Simulation summary

When D03 YMg3 (space group Fm-3m, #225) is calculated with DFT-r2SCAN, the C11 is 63.0 GPa, the C12 is 32.5 GPa and the C44 is 46.2 GPa.